When Sc2Fe3Al9 (C2/c) is calculated with r²SCAN, the total magnetic moment per atom is 0.00 μ_B/atom. We ran r²SCAN on wurtzite-derived Mg2PN3 and found that its total magnetic moment per atom is 0.00 μ_B/atom. We ran r²SCAN on TaCoRuIr (Pmmm) and found that its total magnetic moment per atom is 0.00 μ_B/atom. We ran r2SCAN+rVV10 on Pd2SbTe (P-6m2) and found that its total magnetic moment per atom is 0.00 μ_B/atom. When L11 PtCu (R-3m) is calculated with r2SCAN+rVV10, the total magnetic moment per atom is 0.00 μ_B/atom. We ran r2SCAN+rVV10 on Bi2Mg6Al3SbTe6 (P31m) and found that its total magnetic moment per atom is 0.00 μ_B/atom. When GdFeTeO6 (P-31c) is calculated with r2SCAN+U, the total magnetic moment per atom is 0.00 μ_B/atom. We ran HSE on MnTeS2 (R-3m) (+2% biaxial strain in the (0001) plane, other dimensions held) and found that its total magnetic moment per atom is 1.02 μ_B/atom.